Simulation summary

Q: What does r²SCAN give for tetragonal Mn5Ga2Si (I4/mmm, no. 139)?
A: The unscreened plasma energy of free electrons is 4.27 eV, the least unscreened plasma energy over polarisations is 3.92 eV, the lowest plasmon is 17.89 eV, the sunlight absorbed by an opaque piece is 45 %, the daylight through a 10 nm film is 21 % and the width of hyperbolic range is 0.00 eV.

Q: What does r²SCAN+rVV10 give for monoclinic Y6ZnTe5 (C2/m, no. 12)?
A: The unscreened plasma energy of free electrons is 3.25 eV, the least unscreened plasma energy over polarisations is 3.14 eV, the lowest plasmon is 15.65 eV, the sunlight absorbed by an opaque piece is 61 %, the daylight through a 10 nm film is 54 % and the width of hyperbolic range is 0.00 eV.

Q: What does r²SCAN give for tetragonal Nb2Ga5 (P4/mbm, no. 127)?
A: The unscreened plasma energy of free electrons is 3.14 eV, the least unscreened plasma energy over polarisations is 2.98 eV, the lowest plasmon is 16.61 eV, the sunlight absorbed by an opaque piece is 44 %, the daylight through a 10 nm film is 21 % and the width of hyperbolic range is 0.00 eV.

Q: What does r²SCAN give for orthorhombic CaLaPt2 (Amm2, no. 38)?
A: The unscreened plasma energy of free electrons is 4.02 eV, the least unscreened plasma energy over polarisations is 3.62 eV, the lowest plasmon is 10.39 eV, the sunlight absorbed by an opaque piece is 51 %, the daylight through a 10 nm film is 27 % and the width of hyperbolic range is 0.00 eV.

Task: estimate the r²SCAN result for orthorhombic Ti3PdC (Imma, no. 74).
Answer: unscreened plasma energy of free electrons 2.72 eV, least unscreened plasma energy over polarisations 2.48 eV, lowest plasmon 13.44 eV, sunlight absorbed by an opaque piece 48 %, daylight through a 10 nm film 27 % and width of hyperbolic range 0.00 eV

Task: estimate the r²SCAN result for orthorhombic Y3RhPt2Al2Sn (Amm2, no. 38).
Answer: unscreened plasma energy of free electrons 3.79 eV, least unscreened plasma energy over polarisations 2.80 eV, lowest plasmon 15.10 eV, sunlight absorbed by an opaque piece 46 %, daylight through a 10 nm film 28 % and width of hyperbolic range 0.00 eV

Task: estimate the r²SCAN result for cubic HfV4Mo (F-43m, no. 216).
Answer: unscreened plasma energy of free electrons 3.00 eV, lowest plasmon 10.13 eV, sunlight absorbed by an opaque piece 37 %, daylight through a 10 nm film 11 % and mean interband ε2 from 800 to 2500 nm 47

Task: estimate the r²SCAN result for cubic AuZnGe (F-43m, no. 216).
Answer: unscreened plasma energy of free electrons 7.09 eV, lowest plasmon 12.61 eV, plasmonic quality −ε1/ε2 at 633 nm 0.05, sunlight absorbed by an opaque piece 34 %, daylight through a 10 nm film 26 % and mean interband ε2 from 800 to 2500 nm 18

Task: estimate the r²SCAN result for tetragonal ZnGa14Sn (P4/mmm, no. 123).
Answer: unscreened plasma energy of free electrons 10.66 eV, least unscreened plasma energy over polarisations 10.42 eV, lowest plasmon 13.63 eV, plasmonic quality −ε1/ε2 at 633 nm 3.1, sunlight absorbed by an opaque piece 8 % and daylight through a 10 nm film 8 %

Task: estimate the r²SCAN result for cubic Zr6GaSn (Pm-3, no. 200).
Answer: unscreened plasma energy of free electrons 3.58 eV, lowest plasmon 16.22 eV, plasmonic quality −ε1/ε2 at 633 nm 0.26, sunlight absorbed by an opaque piece 36 %, daylight through a 10 nm film 23 % and mean interband ε2 from 800 to 2500 nm 52

Q: What does r²SCAN give for YAg8Zn4 (I4/mmm)?
A: The unscreened plasma energy of free electrons is 5.88 eV, the lowest plasmon is 7.60 eV, the plasmonic quality −ε1/ε2 at 633 nm is 1.6, the sunlight absorbed by an opaque piece is 22 %, the daylight through a 10 nm film is 35 % and the width of hyperbolic range is 0.00 eV.

Q: What does r²SCAN give for orthorhombic Hf4GaN2 (Cmcm, no. 63)?
A: The unscreened plasma energy of free electrons is 3.48 eV, the least unscreened plasma energy over polarisations is 2.43 eV, the lowest plasmon is 17.69 eV, the sunlight absorbed by an opaque piece is 47 %, the daylight through a 10 nm film is 29 % and the width of hyperbolic range is 0.00 eV.

Task: estimate the r²SCAN+rVV10 result for monoclinic Y3AsTe2 (C2/m, no. 12).
Answer: unscreened plasma energy of free electrons 3.65 eV, least unscreened plasma energy over polarisations 3.04 eV, lowest plasmon 16.18 eV, sunlight absorbed by an opaque piece 58 %, daylight through a 10 nm film 66 % and width of hyperbolic range 0.20 eV

Task: estimate the r²SCAN result for rhombohedral Ti2AuAl3 (R-3m, no. 166).
Answer: unscreened plasma energy of free electrons 3.67 eV, least unscreened plasma energy over polarisations 3.56 eV, lowest plasmon 16.82 eV, sunlight absorbed by an opaque piece 45 %, daylight through a 10 nm film 27 % and width of hyperbolic range 0.00 eV

Task: estimate the r²SCAN result for triclinic niobium dioxide (P-1, no. 2).
Answer: unscreened plasma energy of free electrons 2.45 eV, least unscreened plasma energy over polarisations 0.96 eV, lowest plasmon 12.43 eV, interband onset 0.36 eV, sunlight absorbed by an opaque piece 72 % and daylight through a 10 nm film 67 %

Task: estimate the r²SCAN result for tetragonal Ba2Al7Sn (P-4m2, no. 115).
Answer: unscreened plasma energy of free electrons 4.57 eV, least unscreened plasma energy over polarisations 1.79 eV, lowest plasmon 11.96 eV, sunlight absorbed by an opaque piece 38 %, daylight through a 10 nm film 14 % and width of hyperbolic range 0.13 eV

Q: What does r²SCAN give for orthorhombic Ca2Rh3Ir2B4 (Fmmm, no. 69)?
A: The unscreened plasma energy of free electrons is 3.51 eV, the least unscreened plasma energy over polarisations is 3.22 eV, the lowest plasmon is 17.38 eV, the sunlight absorbed by an opaque piece is 50 %, the daylight through a 10 nm film is 26 % and the width of hyperbolic range is 0.00 eV.

Q: What does r²SCAN give for hexagonal Hf4SnC3 (P63/mmc, no. 194)?
A: The unscreened plasma energy of free electrons is 4.16 eV, the least unscreened plasma energy over polarisations is 3.80 eV, the lowest plasmon is 19.79 eV, the sunlight absorbed by an opaque piece is 47 %, the daylight through a 10 nm film is 26 % and the width of hyperbolic range is 0.00 eV.

Q: What does r²SCAN give for La2Pt2Al (C2/c)?
A: The unscreened plasma energy of free electrons is 2.62 eV, the least unscreened plasma energy over polarisations is 2.39 eV, the lowest plasmon is 12.35 eV, the plasmonic quality −ε1/ε2 at 633 nm is 0.40, the sunlight absorbed by an opaque piece is 41 % and the daylight through a 10 nm film is 30 %.

Task: estimate the r²SCAN result for orthorhombic La5Rh2Pd2 (Cmce, no. 64).
Answer: unscreened plasma energy of free electrons 2.31 eV, least unscreened plasma energy over polarisations 1.83 eV, lowest plasmon 10.63 eV, plasmonic quality −ε1/ε2 at 633 nm 0.10, sunlight absorbed by an opaque piece 40 % and daylight through a 10 nm film 25 %

Q: What does r²SCAN give for ScNiCu (Cmcm)?
A: The unscreened plasma energy of free electrons is 4.31 eV, the least unscreened plasma energy over polarisations is 3.79 eV, the lowest plasmon is 13.34 eV, the plasmonic quality −ε1/ε2 at 633 nm is 0.17, the sunlight absorbed by an opaque piece is 38 % and the daylight through a 10 nm film is 25 %.

Task: estimate the r²SCAN result for PtSbAs (P21/c).
Answer: unscreened plasma energy of free electrons 2.42 eV, least unscreened plasma energy over polarisations 2.20 eV, lowest plasmon 18.98 eV, sunlight absorbed by an opaque piece 49 %, daylight through a 10 nm film 16 % and width of hyperbolic range 0.00 eV

Task: estimate the r²SCAN result for ZrNiH (Cmcm).
Answer: unscreened plasma energy of free electrons 4.63 eV, least unscreened plasma energy over polarisations 2.70 eV, lowest plasmon 13.08 eV, plasmonic quality −ε1/ε2 at 633 nm 0.08, sunlight absorbed by an opaque piece 41 % and daylight through a 10 nm film 22 %

Q: What does r²SCAN+rVV10 give for monoclinic La4GeAsS2 (P2/m, no. 10)?
A: The unscreened plasma energy of free electrons is 3.26 eV, the lowest plasmon is 11.76 eV, the sunlight absorbed by an opaque piece is 66 %, the daylight through a 10 nm film is 54 %, the width of hyperbolic range is 0.00 eV and the mean interband ε2 from 800 to 2500 nm is 4.5.